First-principles data

orthorhombic Ge2Mg6Si (space group Immm)
functional: r2SCAN
electron band mass: 0.27 mₑ

defect chalcopyrite Al2Te4Zn, Nd at the Zn position, growth conditions giving the lowest defect formation energy
functional: r2SCAN+rVV10 with HSE06 band edges
formation energy with the Fermi level at midgap: 1.76 eV